formula & space group & functional & result \\
\hline
La4MnZn & C2/m & DFT (r2SCAN) & energy above hull 69 meV/atom; cohesive energy 3.46 eV/atom; states at Fermi level 1.02 per eV per atom; unenhanced Sommerfeld coefficient 14.40 mJ/(mol K²); density 6.18 g/cm³ \\
Ti4C2AsS & P-6m2 & DFT (r2SCAN) & energy above hull 8 meV/atom; cohesive energy 6.19 eV/atom; states at Fermi level 0.41 per eV per atom; unenhanced Sommerfeld coefficient 7.76 mJ/(mol K²); density 5.20 g/cm³ \\
Mg3Rh8B6 & Fmmm, #69 & DFT (r2SCAN) & energy above hull 39 meV/atom; cohesive energy 5.54 eV/atom; states at Fermi level 0.21 per eV per atom; unenhanced Sommerfeld coefficient 8.3 mJ/(mol K²); density 7.45 g/cm³ \\
Sc3GaO & Cmcm & DFT (r2SCAN) & energy above hull 0.0 meV/atom; cohesive energy 5.20 eV/atom; states at Fermi level 0.63 per eV per atom; unenhanced Sommerfeld coefficient 7.50 mJ/(mol K²); density 4.40 g/cm³ \\
Sr2LaAg2 & P4/mbm, #127 & DFT (r2SCAN) & energy above hull 56 meV/atom; cohesive energy 2.83 eV/atom; states at Fermi level 0.89 per eV per atom; unenhanced Sommerfeld coefficient 10.45 mJ/(mol K²); density 5.32 g/cm³ \\
LaNi5Ge3 & Cmcm & DFT (r2SCAN) & energy above hull 0.0 meV/atom; cohesive energy 4.83 eV/atom; states at Fermi level 0.54 per eV per atom; unenhanced Sommerfeld coefficient 11.34 mJ/(mol K²); density 8.08 g/cm³ \\
Y2RhGa2 & C2/m, #12 & DFT (r2SCAN) & energy above hull 18 meV/atom; cohesive energy 4.73 eV/atom; states at Fermi level 0.46 per eV per atom; unenhanced Sommerfeld coefficient 5.40 mJ/(mol K²); density 6.61 g/cm³ \\
Sc6O5N & C2/m, #12 & DFT (r2SCAN) & energy above hull 46 meV/atom; cohesive energy 6.62 eV/atom; states at Fermi level 0.33 per eV per atom; unenhanced Sommerfeld coefficient 9.4 mJ/(mol K²); density 4.55 g/cm³ \\
BaYPt2Zn2 & P-3m1 & DFT (r2SCAN) & energy above hull 15 meV/atom; cohesive energy 4.28 eV/atom; states at Fermi level 0.62 per eV per atom; unenhanced Sommerfeld coefficient 8.76 mJ/(mol K²); density 8.99 g/cm³; formation energy with spin-orbit coupling -0.853 eV/atom \\
FeTa2Se4 & C2/m & DFT (r2SCAN) & energy above hull 81 meV/atom; cohesive energy 5.12 eV/atom; states at Fermi level 0.27 per eV per atom; unenhanced Sommerfeld coefficient 4.41 mJ/(mol K²); density 8.87 g/cm³; formation energy with spin-orbit coupling -0.728 eV/atom \\
ScMg2Al & Cmcm, #63 & DFT (r2SCAN) & energy above hull 41 meV/atom; cohesive energy 2.96 eV/atom; states at Fermi level 0.57 per eV per atom; unenhanced Sommerfeld coefficient 5.36 mJ/(mol K²); density 2.45 g/cm³ \\
YCu4Ga6 & P-6m2 & DFT (r2SCAN) & energy above hull 83 meV/atom; cohesive energy 3.57 eV/atom; states at Fermi level 0.32 per eV per atom; unenhanced Sommerfeld coefficient 8.2 mJ/(mol K²); density 7.43 g/cm³ \\
ScRh2Ge2 & I4/mmm, #139 & DFT (r2SCAN) & energy above hull 84 meV/atom; cohesive energy 5.34 eV/atom; states at Fermi level 0.48 per eV per atom; unenhanced Sommerfeld coefficient 5.60 mJ/(mol K²); density 7.94 g/cm³ \\
Ca2AgGa7 & P4mm, #99 & DFT (r2SCAN) & energy above hull 3 meV/atom; cohesive energy 3.10 eV/atom; states at Fermi level 0.22 per eV per atom; unenhanced Sommerfeld coefficient 5.1 mJ/(mol K²); density 5.67 g/cm³ \\
Ca3Mg & P63/mmc, #194 & DFT (r2SCAN) & energy above hull 44 meV/atom; cohesive energy 2.00 eV/atom; states at Fermi level 1.14 per eV per atom; unenhanced Sommerfeld coefficient 10.72 mJ/(mol K²); density 1.63 g/cm³ \\
Ca5Sb4 & Cmce, #64 & r²SCAN+rVV10 & energy above hull 0.0 meV/atom; cohesive energy 3.66 eV/atom; states at Fermi level 0.05 per eV per atom; unenhanced Sommerfeld coefficient 1.17 mJ/(mol K²); density 4.19 g/cm³; formation energy with spin-orbit coupling -1.191 eV/atom \\
LaPd9Cu3 & C2/m, #12 & DFT (r2SCAN) & energy above hull 9 meV/atom; cohesive energy 4.36 eV/atom; states at Fermi level 0.70 per eV per atom; unenhanced Sommerfeld coefficient 21.4 mJ/(mol K²); density 10.55 g/cm³ \\
W2Zn9Ga3 & P-3m1, #164 & DFT (r2SCAN) & energy above hull 0.0 meV/atom; cohesive energy 2.74 eV/atom; states at Fermi level 0.23 per eV per atom; unenhanced Sommerfeld coefficient 7.7 mJ/(mol K²); density 8.76 g/cm³; formation energy with spin-orbit coupling -0.034 eV/atom \\
Rb3ZnCl6 & Cmc21 & r²SCAN+rVV10 & energy above hull 97 meV/atom; cohesive energy 2.99 eV/atom; states at Fermi level 0.06 per eV per atom; unenhanced Sommerfeld coefficient 1.3 mJ/(mol K²); density 2.65 g/cm³ \\
Ba2In4GaSn3 & P-4m2, #115 & DFT (r2SCAN) & energy above hull 36 meV/atom; cohesive energy 3.07 eV/atom; states at Fermi level 0.27 per eV per atom; unenhanced Sommerfeld coefficient 6.3 mJ/(mol K²); density 6.30 g/cm³; formation energy with spin-orbit coupling -0.443 eV/atom \\
NaMn2Te4 & R-3m, #166 & r²SCAN+rVV10 & energy above hull 21 meV/atom; cohesive energy 3.16 eV/atom; states at Fermi level 0.22 per eV per atom; unenhanced Sommerfeld coefficient 3.64 mJ/(mol K²); density 5.83 g/cm³; formation energy with spin-orbit coupling -0.574 eV/atom \\
Hf5Ru6Sb & Immm & DFT (r2SCAN) & energy above hull 25 meV/atom; cohesive energy 6.76 eV/atom; states at Fermi level 0.42 per eV per atom; unenhanced Sommerfeld coefficient 11.9 mJ/(mol K²); density 13.4 g/cm³; formation energy with spin-orbit coupling -0.753 eV/atom \\
Mn2S3 & P-31c, #163 & DFT (r2SCAN) & energy above hull 41 meV/atom; cohesive energy 3.94 eV/atom; states at Fermi level 0.41 per eV per atom; unenhanced Sommerfeld coefficient 4.85 mJ/(mol K²); density 3.73 g/cm³ \\
Hf2VAl & P4/mmm, #123 & DFT (r2SCAN) & energy above hull 25 meV/atom; cohesive energy 5.49 eV/atom; states at Fermi level 0.46 per eV per atom; unenhanced Sommerfeld coefficient 4.36 mJ/(mol K²); density 9.72 g/cm³; formation energy with spin-orbit coupling -0.246 eV/atom \\